Within MS1, AlMo2WN4 (P3m1, #156) is found to have a density of states within about 0.2 eV of the Fermi energy of 0.571 states/eV per atom.

SnTi2N (P63/mmc, #194) was studied in r2SCAN-L, where its density of states within about 0.2 eV of the Fermi energy equals 0.766 states/eV per atom.

Within OFR2, ZnLiGe (P63/mmc, #194) is found to have a density of states within about 0.2 eV of the Fermi energy of 0.217 states/eV per atom.

ZnHf2N (R-3m, #166) (-1.2% isotropic strain within the (0001) plane) was studied in HSE06, where its density of states within about 0.2 eV of the Fermi energy equals 0.302 states/eV per atom, its strain energy per atom equals 4.333 meV/atom and its half-trace of the in-plane stress tensor (compression negative) equals -3.672 GPa.

Within HSE06, Pt4Ti3 (I4/mmm, #139) (-1.6% uniaxial deformation along [100]) is found to have a density of states within about 0.2 eV of the Fermi energy of 0.505 states/eV per atom, a strain energy per atom of 1.434 meV/atom and a uniaxial normal stress (compression negative) of -1.683 GPa.

GaCuSr (P63/mmc, #194) was studied in rev-vdW-DF2, where its density of states within about 0.2 eV of the Fermi energy equals 0.813 states/eV per atom.

Within HISS, FeCoNi2 (P4/mmm) (+2% biaxial strain in the (001) plane, other dimensions held) (remark: doubtful: it relaxed to a cell whose proportions differ from the given one's by over 8%) is found to have a density of states within about 0.2 eV of the Fermi energy of 0.387 states/eV per atom, a degree of spin polarisation around EF of -53.53 %, a highest spin moment of any atom of 3.460 μ_B, a strain energy per atom of 8.520 meV/atom and a half-trace of the in-plane stress tensor (compression negative) of 5.278 GPa.

Within rVV10, RuI3 (C2/m, #12) is found to have a density of states within about 0.2 eV of the Fermi energy of 1.149 states/eV per atom, a degree of spin polarisation around EF of -42.78 %, a shear modulus (VRH average) of 10.73 GPa, a Young's modulus (Voigt–Reuss–Hill average) of 27.53 GPa, a highest spin moment of any atom of 0.599 μ_B and a Poisson's ratio (Voigt–Reuss–Hill average) of 0.283.